r2SCAN run on LaO2 in Immm finished: lowest zone-centre optic mode frequency (negative when imaginary) = 116.8 cm⁻¹, orientation-averaged phonon thermal conductivity at 300 K = 9.206 W/(m·K), orientation-averaged phonon thermal conductivity at 300 K for isotopically pure material = 9.213 W/(m·K)
MACE-MPA-0 (machine-learned potential) run on LaAg7O12 in Im-3 finished: volume = 12.7 Å³/atom